Calculated properties

| formula | space group | functional | remark | E_f [eV/atom] |
|---|---|---|---|---|
| SbTe | P-3m1, No. 164 | r2SCAN+rVV10 | - | -0.11 |
| CsTlTiF6 | P312, No. 149 | DFT-r2SCAN | - | -3.23 |
| FeCoPd3 | R3m, No. 160 | TM | doubtful: it includes the strain energy of another functional's geometry | 0.03 |
| BiCu3Se4 | I-42m | DFT-r2SCAN | - | -0.23 |